We ran SOGGA on Ca2AuBi [Fm-3m] (-1.5% biaxial strain in the (001) plane) and found that its lowest optical phonon at the zone centre (negative if imaginary) is 37.38 cm⁻¹.